Simulation summary

Na2HPO4·H2O [P-1, No. 2] was studied in r2SCAN, where its mean on-site interatomic force constant (IFC) for Na equals 55 N/m, its mean on-site interatomic force constant (IFC) for H equals 248 N/m, its mean on-site interatomic force constant (IFC) for P equals 1033 N/m and its mean on-site interatomic force constant (IFC) for O equals 399 N/m. AsCl3 [P212121] was studied in r2SCAN+rVV10, where its number of 4s electrons per arsenic atom in filled states equals 1.8, its band center ε_4s − E_VBM of occupied As states equals -9.14 eV, its number of 4p electrons per arsenic atom in filled states equals 2.4, its number of 3p electrons per chlorine atom in filled states equals 5.3 and its band center ε_3p − E_VBM of occupied Cl states equals -1.89 eV.